r2SCAN+U predicts that La3TiO6 (P-1) has a volume of the conventional unit cell (Z = 6) of 868.8 Å³. MACE-MPA-0 (machine-learned potential) predicts that calcium indate (CaIn<sub>2</sub>O<sub>4</sub>) (#11) has a volume of the conventional unit cell of 207.0 Å³ and a number of atoms in the cell of 14. vdW-DF2 predicts that orthorhombic perovskite strontium hafnate (#62) has a volume of the conventional unit cell of 290.4 Å³, a number of formula units Z of 4 and a volume per atom of 14.52 Å³. DFT (PBEsol) gives nickel telluride (NiTe<sub>5</sub>) (#10) a volume of the conventional unit cell (Z = 1) of 161.0 Å³ and a volume per atom of 26.83 Å³.